DFT results

## AgAlClBr3 [P1]
DFT-r2SCAN results
V/N: 31.9 A^3/atom

## monoclinic C5H6NO7V3 [P21, #4]
r²SCAN+rVV10 results
electron m* (∥ b): 18 mₑ

## MoSeTe on PdS2
HSE06 with r²SCAN's spin-orbit shift results
calculated bandgap of PdS2: 2.21 eV
calculated bandgap of MoSeTe: 1.59 eV

## rhombohedral Ag3ScSb3Se8 [R-3m, #166]
DFT-r2SCAN results
D(EF): 0.25 per eV per atom